Calculated properties

When n-type carriers in La4Ti3O12 (R-3) is calculated with HSE06 + spin-orbit coupling, the (PF/τ)_max (300 K) is 27 ×10¹⁰ W/(m K² s), the (PF/τ)_max (600 K) is 43 ×10¹⁰ W/(m K² s) and the (PF/τ)_max (900 K) is 47 ×10¹⁰ W/(m K² s). We ran r²SCAN + spin-orbit coupling on electrons in Ba2SrIn2As4 (C2/m) (remark: The undoped crystal's own electrons and holes change the coefficient by 10 μV/K or more up to 10¹⁸ per cm³ at 600 K and up to 10¹⁹ at 900 K, and the second set's often at heavier doping and lower temperature too. Those values hang on the gap, and on giving electrons and holes the same relaxation time. r2SCAN usually makes a gap too narrow. HSE06 gives these bands a gap of 0.73 eV) and found that its maximum power factor per unit relaxation time (PF/τ) for Seebeck magnitudes ≥ 100 μV/K at 300 K is 9.5 ×10¹⁰ W/(m K² s). We ran r²SCAN + spin-orbit coupling on n-type carriers in Ag2CuPTe4 (I-4) (remark: The undoped crystal's own electrons and holes change the coefficient by 10 μV/K or more up to 10¹⁹ per cm³ at 300 K, up to 10²⁰ at 600 K and up to 10²⁰ at 900 K, and the second set's often at heavier doping and lower temperature too. Those values, of which some even have their sign reversed, hang on the overlap, and on giving electrons and holes the same relaxation time. r2SCAN can close a real gap. HSE06 gives these bands a gap of 0.37 eV) and found that its (PF/τ)_max (300 K) is 4.6 ×10¹⁰ W/(m K² s), its (PF/τ)_max (600 K) is 15 ×10¹⁰ W/(m K² s) and its (PF/τ)_max (900 K) is 22 ×10¹⁰ W/(m K² s). When electrons in LiSrSb (Pnma) is calculated with HSE06 + spin-orbit coupling, the (PF/τ)_max (300 K) is 9.5 ×10¹⁰ W/(m K² s), the (PF/τ)_max (600 K) is 29 ×10¹⁰ W/(m K² s) and the (PF/τ)_max (900 K) is 50 ×10¹⁰ W/(m K² s). We ran r²SCAN + spin-orbit coupling on n-type carriers in CaAgVO4 (Pnma) and found that its (PF/τ)_max (300 K) is 8.4 ×10¹⁰ W/(m K² s), its (PF/τ)_max (600 K) is 17 ×10¹⁰ W/(m K² s) and its (PF/τ)_max (900 K) is 21 ×10¹⁰ W/(m K² s). When hole transport in YBiO4 (P2/c) is calculated with HSE06 + spin-orbit coupling, the (PF/τ)_max (300 K) is 8.8 ×10¹⁰ W/(m K² s), the (PF/τ)_max (600 K) is 17 ×10¹⁰ W/(m K² s) and the (PF/τ)_max (900 K) is 26 ×10¹⁰ W/(m K² s). When holes in CsSn2Br5 (I4/mcm) is calculated with r²SCAN + spin-orbit coupling, the (PF/τ)_max (300 K) is 14 ×10¹⁰ W/(m K² s), the (PF/τ)_max (600 K) is 19 ×10¹⁰ W/(m K² s) and the (PF/τ)_max (900 K) is 20 ×10¹⁰ W/(m K² s). When hole transport in AgAsO3 (R-3) is calculated with r²SCAN + spin-orbit coupling (remark: The undoped crystal's own electrons and holes change the coefficient by 10 μV/K or more up to 10¹⁹ per cm³ at 900 K, and the second set's often at heavier doping and lower temperature too. Those values hang on the gap, and on giving electrons and holes the same relaxation time. r2SCAN usually makes a gap too narrow. HSE06 gives these bands a gap of 2.17 eV), the (PF/τ)_max (300 K) is 33 ×10¹⁰ W/(m K² s), the (PF/τ)_max (600 K) is 55 ×10¹⁰ W/(m K² s) and the (PF/τ)_max (900 K) is 59 ×10¹⁰ W/(m K² s).